Pt3Sn(111) on Ta2C(01−11) (anti-CdI2 structure)
functional: r²SCAN+rVV10
remark: this method failed its lab check
W_sep: 3.74 J/m2
adhesion energy Wad (capped at twice the metal's surface energy): 3.42 J/m2
contact angle (CA): 0 °

KPtGa2 [P21/c]
functional: r²SCAN+rVV10
crystal density: 6.38 g/cm3
energy above the convex hull of competing phases: 58 meV/atom
E_coh per atom: 3.69 eV per atom

GaLa₃O₆ [Cmc2₁], oxygen interstitial
functional: r²SCAN with HSE06 band edges
remark: further charges may be stable
ZPL of the conduction-band-to-defect transition (initial charge state 0): 3.03 eV
classical electron capture barrier ΔEb (initial charge 0): 0.00 eV

L12 Ni₃Cr [Pm3̄m]
functional: SevenNet-l3i5 (machine-learned potential)
volume: 11.1 A^3/atom

TiIrCuAl [F-43m]
functional: AM05
formation enthalpy: -0.64 eV per atom

ZrRb₂TeS₂ [Cmcm]
functional: r²SCAN+rVV10
energy above the ground-state hull: 0.0 meV/atom
E_coh per atom: 4.33 eV per atom
crystal density: 3.83 g/cm3
DFT+SOC formation energy: -1.609 eV per atom

Ga₂Se₂S [Cc]
functional: r²SCAN
remark: signs depend on the cell's orientation
e11: 0.13 C/m2
e12: 0.05 C/m2
e13: -0.05 C/m2
e15: 0.06 C/m2
e24: 0.09 C/m2
e26: 0.00 C/m2

film of Nb₃Ge(110) on VN(100)
functional: r²SCAN+rVV10
W_sep: 3.31 J/m2
shortest film–substrate distance: 2.00 angstrom
work function difference (Nb₃Ge minus VN): -0.0123 eV